Calculated properties

Na2ThBr6 (Pnnm) by r2SCAN+rVV10 -> distance to the convex hull 22 meV/atom, energy of cohesion 3.82 eV atom⁻¹, calculated density 4.24 g/cm³, formation energy E_f calculated with spin–orbit coupling (SOC) -1.875 eV atom⁻¹
CsMoHP2O9 (P21/c) by DFT (r2SCAN) -> distance to the convex hull 0.0 meV/atom, energy of cohesion 5.13 eV atom⁻¹, calculated density 3.32 g/cm³
Cs3SrSn2Cl9 (cesium strontium tin chloride) (P-3m1) by r2SCAN+rVV10 -> distance to the convex hull 43 meV/atom, energy of cohesion 3.55 eV atom⁻¹, calculated density 3.34 g/cm³, formation energy E_f calculated with spin–orbit coupling (SOC) -2.006 eV atom⁻¹
PbMgHgF6 (lead magnesium mercury fluoride) (P-31c) by DFT (r2SCAN) -> distance to the convex hull 55 meV/atom, energy of cohesion 3.76 eV atom⁻¹, calculated density 6.44 g/cm³, formation energy E_f calculated with spin–orbit coupling (SOC) -2.568 eV atom⁻¹
KMnMo2O8 (potassium manganese molybdenum oxide) (P-1) by r2SCAN+U -> distance to the convex hull 1 meV/atom, calculated density 3.50 g/cm³
C8H18Cl2N2O2Zn (P-1) by r2SCAN+rVV10 -> distance to the convex hull 162 meV/atom, energy of cohesion 4.11 eV atom⁻¹, calculated density 1.72 g/cm³
MgCrVS4 (magnesium chromium vanadium sulfide) (Imma) by DFT (r2SCAN) -> distance to the convex hull 31 meV/atom, energy of cohesion 4.37 eV atom⁻¹, calculated density 3.18 g/cm³
bismuth(III) sulfide (Bi2S3) (R-3c) by r2SCAN+rVV10 -> distance to the convex hull 62 meV/atom, energy of cohesion 3.26 eV atom⁻¹, calculated density 6.24 g/cm³, formation energy E_f calculated with spin–orbit coupling (SOC) -0.255 eV atom⁻¹; vs experiment: Bi2S3 (Pnma): cohesive energy = 2.89 eV per atom (heats of formation), formation enthalpy = -143 kJ/mol (298 K); Bi2S3 (bismuthinite, Pnma): density = 6.8 g/cm³